Q: What does PET-OMat-S+D3(BJ) (machine-learned potential) give for C₆H₅ClN₂ (P-1)?
A: The unit cell volume is 321.8 Å³ and the number of formula units Z is 2.

Q: What does r²SCAN give for α-molybdenum diboride?
A: The volume of the unit cell is 26.22 Å³, the number of atoms in the cell is 3 and the volume per atom is 8.740 Å³.

Task: estimate the PBE+U result for Sr₃MnVO₆ (R-3c).
Answer: unit cell volume (hexagonal axes, Z = 6) 923.3 Å³ and volume per atom 13.99 Å³

Task: estimate the r²SCAN result for Pb₄Sn₂S₃Se₃ (Cm).
Answer: unit cell volume (24 atoms) 667.9 Å³

Task: estimate the PBE result for PrCo₉Ge₂ (I4₁/amd).
Answer: unit-cell volume (Z = 4) 623.0 Å³ and volume per atom 12.98 Å³

Q: What does r2SCANh give for Hf₃WMo(PO₄)₆ (R3)?
A: The unit cell volume (hexagonal axes) is 1440 Å³, the number of atoms in the cell is 105 and the volume per atom is 13.71 Å³.

Task: estimate the r²SCAN result for SrPt₂Si (P6₃/mmc).
Answer: unit cell volume 169.4 Å³, number of atoms in the cell 8 and volume per atom 21.17 Å³

Task: estimate the r²SCAN result for Na₃Cu₂H₆ (I4/mmm).
Answer: cell volume V 224.2 Å³ and number of formula units Z 2

Q: What does rev-vdW-DF2 give for In2TeSe (P63mc)?
A: The unit-cell volume is 265.4 Å³ and the number of formula units Z is 2.

Task: estimate the PBEsol result for GdPdTl (P-62m).
Answer: volume of the unit cell 197.7 Å³, number of formula units Z 3 and volume per atom 21.96 Å³

Task: estimate the PBEsol result for Al₅HfN₆ (C2/m).
Answer: cell volume 214.6 Å³ and number of formula units Z 2

Q: What does r2SCAN+rVV10 give for Ba3Sn2(BO3)3Br (C2221)?
A: The volume of the unit cell is 1182 Å³ and the number of atoms in the cell is 72.

Task: estimate the r²SCAN result for CaSm₃N (Pm-3m).
Answer: volume of the conventional unit cell (5 atoms) 134.7 Å³

Task: estimate the PBE result for ilmenite-type MnNiO₃ (remark: not the ground state).
Answer: volume of the unit cell (hexagonal axes) 291.0 Å³ and number of formula units Z 6

Task: estimate the LDA result for Ni₂CuIn (Pmmm).
Answer: cell volume V (Z = 1) 49.68 Å³ and volume per atom 12.42 Å³

Q: What does PET-OMat-S (machine-learned potential) give for Fe3GaN (Pm-3m)?
A: The cell volume V is 51.35 Å³ and the number of formula units Z is 1.

Task: estimate the PBEsol result for SnGe₂SiS₈ (P-4).
Answer: unit cell volume 288.6 Å³ and number of formula units Z 1

Q: What does HISS give for Mo6C2AsP (Amm2)?
A: The cell volume (Z = 2) is 255.1 Å³ and the volume per atom is 12.75 Å³.

Q: What does EAM (force field) give for Pt₃Ag₅ (P4/mmm)?
A: The unit cell volume is 129.1 Å³ and the number of formula units Z is 1.

Q: What does r²SCAN give for Ti₂Co₃Ga (P-3m1)?
A: The unit cell volume (Z = 1) is 75.42 Å³ and the volume per atom is 12.57 Å³.

Q: What does PET-OMat-S (machine-learned potential) give for tetragonal beta-bismuth oxide?
A: The unit-cell volume (Z = 4) is 373.2 Å³.

Task: estimate the PBEsol result for Sr₂ZrTiO₆ (Fm-3m).
Answer: cell volume 515.0 Å³ and number of atoms in the cell 40

Task: estimate the PET-OMat-S (machine-learned potential) result for Pd₄NiCuGa₂ (P4/mmm).
Answer: conventional cell volume (Z = 1) 111.7 Å³ and volume per atom 13.96 Å³

Q: What does MACE-MPA-0 (machine-learned potential) give for SrHgPBr (Pmm2)?
A: The cell volume V is 129.3 Å³ and the number of formula units Z is 1.

Task: estimate the LAK result for CdIrNiPb (F-43m).
Answer: unit cell volume 290.6 Å³ and number of atoms in the cell 16

Task: estimate the r2SCAN+rVV10 result for Cs₂Cu₂HfSe₄ (C222).
Answer: volume of the conventional unit cell (Z = 2) 501.7 Å³ and volume per atom 27.87 Å³

Q: What does PBEsol+D3(BJ) give for Mg3CdO4 (P3m1)?
A: The volume of the unit cell (8 atoms) is 101.2 Å³ and the volume per atom is 12.65 Å³.

Task: estimate the PBE result for Mg₃ZnSSe₃ (R3m).
Answer: unit cell volume (hexagonal axes) 602.4 Å³, number of formula units Z 3 and volume per atom 25.10 Å³

Task: estimate the r²SCAN result for SnMoO₄ (I4₁md).
Answer: volume of the conventional unit cell 283.0 Å³, number of atoms in the cell 24 and volume per atom 11.79 Å³

Q: What does HSE06 give for WB₂ (tungsten diboride) (Pmmn)?
A: The unit cell volume (Z = 2) is 56.62 Å³.

Q: What does SevenNet-l3i5 (machine-learned potential) give for Na2TaNbO6 (R-3)?
A: The cell volume V (hexagonal axes, 30 atoms) is 369.3 Å³ and the volume per atom is 12.31 Å³.

Q: What does MACE-MPA-0 (machine-learned potential) give for FeRu₆Zn (P4/mmm)?
A: The unit cell volume is 108.8 Å³ and the number of atoms in the cell is 8.